{"formula": "BaAsSe2F", "sg": "P-1", "xc": "r²SCAN+rVV10", "electron effective mass [m_e]": 0.88}
{"formula": "Pt3Ge2", "sg": "Pnma", "xc": "r²SCAN", "permittivity at 633 nm (ε2)": 20}
{"formula": "ZnCoHf", "sg": "Cmcm", "xc": "r²SCAN", "shear modulus [GPa]": 77.0, "Young's modulus [GPa]": 199, "Poisson ratio": 0.29, "density [g/cm³]": 11.3, "hydrostatic bulk modulus [GPa]": 161, "universal anisotropy index": 0.32}
{"formula": "AgSrSb", "sg": "P-62m", "xc": "r²SCAN+rVV10", "mean Bader charge (Sr) [e]": 1.37, "mean Bader charge (Ag) [e]": -0.21, "mean Bader charge (Sb) [e]": -1.16}
{"formula": "Y2AsTe", "sg": "R-3m", "xc": "r²SCAN", "shear modulus [GPa]": 46, "Young's modulus [GPa]": 114}
{"formula": "SD-Li2PO2N", "xc": "r²SCAN", "bulk modulus [GPa]": 95}
{"formula": "Na14Mg2Te9", "sg": "P-3", "case": "Li on Mg's site", "xc": "r²SCAN+rVV10 with HSE06 band edges", "remark": "further charges may be stable", "unpaired electrons (charge 0)": 1, "unpaired electrons (charge -1)": 0.00}
{"formula": "Pt4FeW", "sg": "P4/mmm", "xc": "r²SCAN", "field gradient Vzz (Fe) [×10²¹ V/m²]": 1.87, "field gradient's asymmetry (Fe)": 0.00}
{"formula": "W3V4Nb2", "sg": "P-3m1", "xc": "r²SCAN", "resistivity times mean free path along worst axis [×10⁻¹⁶ Ω m²]": 7.08}
{"formula": "Ce2CsSe5", "sg": "Cmcm", "xc": "r²SCAN+rVV10", "electrons per atom (filled shells, Cs 5p)": 6.0, "band centre from the Fermi level (filled shells, Cs 5p) [eV]": -8.66, "electrons per atom (filled shells, Ce 5d)": 2.0, "electrons per atom (filled shells, Ce 4f)": 1.1, "band centre from the Fermi level (filled shells, Ce 4f) [eV]": -0.76, "electrons per atom (filled shells, Se 4p)": 4.5}
{"formula": "double perovskite TaNdSr2O6", "case": "La-on-Sr substitution, at the chemical potential limit most favorable to the defect", "xc": "r²SCAN with HSE06 band edges", "remark": "further charges may be stable", "formation energy with Fermi level in mid gap [eV]": -1.30}
{"formula": "BaPu2F8", "sg": "P-1", "xc": "r²SCAN", "electron effective mass [m_e]": 41.00}
{"formula": "Al2Mo3W3", "sg": "P-4m2", "xc": "PET-OMat-S (machine-learned potential)", "volume [Å³/atom]": 16}
{"formula": "Ba6Se3SCl2", "sg": "C2/m", "xc": "r²SCAN+rVV10", "wavelength (dip in reflectance) [nm]": 670, "reflectance (dip in reflectance) [%]": 1}
{"formula": "ZnCu2SiTe2S2", "sg": "Fmm2", "xc": "r²SCAN", "elastic constant (C44) [GPa]": 38.6, "elastic constant (C55) [GPa]": 41.5, "elastic constant (C66) [GPa]": 18.6}
{"formula": "MgTi23O40", "sg": "Cm", "xc": "r²SCAN+U", "electron mass (along b) [m_e]": 42}
{"formula": "InSrClBr2", "sg": "P2_1/m", "case": "neutral vacancy on the Cl sublattice, 30-atom supercell", "xc": "HISS", "net spin moment of the cell [μB]": 1}
{"formula": "Cd5OTe4", "sg": "I-4m2", "xc": "PET-OMAD-S (machine-learned potential)", "volume [Å³/atom]": 29}
{"formula": "orthorhombic PtO2(110) grown on tetragonal InGaSb2(001) [zincblende (100)]", "xc": "r²SCAN+rVV10 with HSE06 band edges", "conduction offset (film less substrate) [eV]": 1.05}
{"formula": "SiAsS", "sg": "P-1", "xc": "HSE06 + SOC", "undoped Seebeck coefficient (900 K) [μV/K]": -296}
{"formula": "Pb(001) coating on YF3(111)", "xc": "r²SCAN+rVV10", "remark": "this method failed a lab check: a work of adhesion's change between two substrates", "work of separation [J/m²]": 0.31, "work of adhesion (at most twice the metal's surface energy) [J/m²]": 0.31, "contact angle [degrees]": 109}
{"formula": "chalcopyrite-type BeSiP2", "xc": "r²SCAN", "remark": "signs depend on the cell's orientation", "ions' part of the Pockels coefficient (r63) [pm/V]": 0.24, "ions' part of the Pockels coefficient (r41) [pm/V]": 0.27}
{"formula": "LaNaSe2", "sg": "R-3m", "case": "T = 300 K", "xc": "r²SCAN+rVV10", "cubic forces at classical thermal displacements percent of harmonic": 21, "four phonon percent of heat carrying phonons scattering": 13, "tunnelling percent of conductivity": 3}
{"formula": "C7H14ClNS2Sn", "sg": "P-1", "xc": "r²SCAN", "r2SCAN gap without the coupling [eV]": 3.74}
{"formula": "Pt6MnMo", "sg": "P4/mmm", "xc": "r²SCAN", "mean Bader charge (Mo) [e]": 1.30, "mean Bader charge (Mn) [e]": 1.10, "mean Bader charge (Pt) [e]": -0.40}
{"formula": "BaTeS2", "sg": "Imm2", "case": "mobile holes (h⁺)", "xc": "r²SCAN + SOC", "remark": "The undoped crystal's own electrons and holes change the coefficient by 10 μV/K or more up to 10¹⁸ per cm³ at 900 K, and the second set's often at heavier doping and lower temperature too. Those values hang on the gap, and on giving electrons and holes the same relaxation time. r2SCAN usually makes a gap too narrow. HSE06 gives these bands a gap of 1.64 eV", "highest power factor over relaxation time (300 K) [×10¹⁰ W/(m K² s)]": 3.9, "highest power factor over relaxation time (600 K) [×10¹⁰ W/(m K² s)]": 12, "highest power factor over relaxation time (900 K) [×10¹⁰ W/(m K² s)]": 23}
{"formula": "SrHfAs2O8", "sg": "C2/m", "case": "mobile electrons", "xc": "HSE06 + SOC", "highest power factor over relaxation time (300 K) [×10¹⁰ W/(m K² s)]": 9.7, "highest power factor over relaxation time (600 K) [×10¹⁰ W/(m K² s)]": 22, "highest power factor over relaxation time (900 K) [×10¹⁰ W/(m K² s)]": 34}
{"formula": "AgY2Si3", "sg": "Imm2", "xc": "r²SCAN", "volume [Å³/atom]": 20}
{"formula": "BaCa2MgSe4", "sg": "Cmcm", "xc": "r²SCAN+rVV10", "quadrupole coupling size (Ca) [MHz]": 1.06, "highest NQR line (Ca) [MHz]": 0.225, "field gradient Vzz (Mg) [×10²¹ V/m²]": -0.119, "field gradient's asymmetry (Mg)": 0.99, "quadrupole coupling size (Mg) [MHz]": 0.573, "highest NQR line (Mg) [MHz]": 0.152}
{"formula": "ZnAgAsO4", "sg": "I-4", "xc": "SevenNet-0 (machine-learned potential)", "formation energy [eV/atom]": -1.1}
{"formula": "PuCsGeTe3", "sg": "P2_1/m", "xc": "HSE", "calculated least direct gap [eV]": 1.12}
{"formula": "Li3Cd2Cl7", "sg": "Cmc21", "xc": "r²SCAN", "mean Bader basin volume (Li) [Å³]": 4.0, "mean Bader basin volume (Cd) [Å³]": 15.9, "mean Bader basin volume (Cl) [Å³]": 30.8}